formula; symmetry; functional; result
FeTeS; Pmn21; DFT (r2SCAN); "unit cell volume 103.9 Å³; number of formula units Z 2; volume per atom 17.31 Å³"
Zn3AlO4; I-42m; SG4; "unit cell volume 188.7 Å³; number of atoms in the cell 16"
TiTaWMo; No. 47; EAM (force field); "unit cell volume (4 atoms) 66.43 Å³; volume per atom 16.61 Å³"
ZrWO4; C2/c; DFT (r2SCAN); unit cell volume (Z = 4) 263.0 Å³
InTe; C2/m; PBE+D3(BJ); unit cell volume (8 atoms) 244.2 Å³
V2MnPd9; No. 123; DFT (r2SCAN); unit cell volume (Z = 1) 175.5 Å³
CaY2O4; No. 62; PBE0; "unit cell volume (Z = 4) 386.7 Å³; volume per atom 13.81 Å³"
AsAl3N4; No. 215; DFT-LDA; "unit cell volume 90.85 Å³; number of atoms in the cell 8"
La2ZnPdO6; No. 148; PET-OMat-S (machine-learned potential); "unit cell volume (hexagonal axes) 381.3 Å³; number of atoms in the cell 30; volume per atom 12.71 Å³"
Au3Al; No. 187; WC; "unit cell volume 67.72 Å³; number of formula units Z 1"
Ti2Ru3AgAl2; No. 123; r2SCAN+SOC; "unit cell volume 115.8 Å³; number of atoms in the cell 8"
LaTiSi; No. 129; PET-OMAD-S (machine-learned potential); "unit cell volume (6 atoms) 132.3 Å³; volume per atom 22.05 Å³"
Ti2TcIr; Fm-3m; DFT (r2SCAN); unit cell volume (Z = 4) 235.0 Å³
MoSeS; No. 12; PBE+D3(BJ); "unit cell volume (24 atoms) 445.8 Å³; volume per atom 18.57 Å³"
Li2YScC2; No. 160; DFT (r2SCAN); "unit cell volume (hexagonal axes, 18 atoms) 249.8 Å³; volume per atom 13.88 Å³"
Os2TaGa; No. 225; r2SCAN+rVV10; "unit cell volume 236.5 Å³; number of formula units Z 4"
ZrRhCuSi2; No. 22; MACE-MPA-0 (machine-learned potential); "unit cell volume (20 atoms) 296.7 Å³; volume per atom 14.83 Å³"
FeNi5Pt2; No. 139; DFT (r2SCAN); "unit cell volume 193.0 Å³; number of formula units Z 2"
K2MnH4; No. 62; DFT (r2SCAN); "unit cell volume 493.1 Å³; number of formula units Z 4"
Cu16Ta3Nb12WO48; P2; DFT (r2SCAN); unit cell volume (Z = 1) 1099 Å³
Ta2WMo2; No. 12; EAM (force field); unit cell volume (Z = 2) 165.1 Å³
Y3ScAl4O12; No. 6; hybrid DFT (HSE06); unit cell volume (Z = 1) 198.7 Å³
Mn2CH2; No. 164; DFT (r2SCAN); unit cell volume (Z = 1) 35.00 Å³
PbHg4S5; No. 44; hybrid DFT (HSE06); "unit cell volume 553.4 Å³; number of formula units Z 2; volume per atom 27.67 Å³"
Ta2W2Ti; No. 12; PET-MAD-S 1.6 (machine-learned potential); unit cell volume (10 atoms) 169.0 Å³
CsRb2Ag3As2; No. 166; DFT (PBEsol); unit cell volume (hexagonal axes, Z = 3) 711.5 Å³
HgTe; F-43m; r2SCAN+rVV10; "unit cell volume 277.9 Å³; number of formula units Z 4"
Hf4SiC2As; P-6m2; vdW-DF2; "unit cell volume 133.7 Å³; number of formula units Z 1; volume per atom 16.72 Å³"
Sr4In2Ag6Sn3Ge5; Fmm2; DFT (PBEsol); "unit cell volume (80 atoms) 1843 Å³; volume per atom 23.04 Å³"
YZr2N3; No. 139; MS0; "unit cell volume 153.5 Å³; number of formula units Z 2"
CdSe; P42/mnm; DFT (r2SCAN); unit cell volume (8 atoms) 242.6 Å³
Ba8Mn13Pd3O40; No. 10; hybrid DFT (HSE06); "unit cell volume 826.9 Å³; number of formula units Z 1; volume per atom 12.92 Å³"